[r²SCAN with HSE06 band edges] pretulite (ScPO4), oxygen-site carbon, in the growth regime where the defect forms most readily (remark: further charges may be stable): formation energy (charge +4, Fermi level at VBM) = -3.48 eV, formation energy (charge +1, Fermi level at VBM) = 2.07 eV, formation energy (charge 0, Fermi level at VBM) = 4.64 eV, formation energy (charge -1, Fermi level at VBM) = 8.30 eV
[r²SCAN+rVV10 with HSE06 band edges] Sn3F8 (P21/c), O on F's site, site 4e at 0.31 0.04 0.14, in the growth that favours it most: formation energy (charge +1, Fermi level at VBM) = 0.27 eV, formation energy (charge 0, Fermi level at VBM) = 1.13 eV, formation energy (charge -1, Fermi level at VBM) = 3.05 eV
[r²SCAN+rVV10 with HSE06 band edges] Al3GaSb4 (P-43m, no. 215), aluminum antisite on the gallium site, in the growth regime where the defect forms most readily: formation energy (charge 0, Fermi level at VBM) = 0.00 eV
[r²SCAN with HSE06 band edges] Na3AsS3 (P213, no. 198), arsenic-site germanium, in the growth regime where the defect forms most readily: formation energy (charge +1, Fermi level at VBM) = -0.03 eV, formation energy (charge 0, Fermi level at VBM) = 1.04 eV, formation energy (charge -1, Fermi level at VBM) = 2.62 eV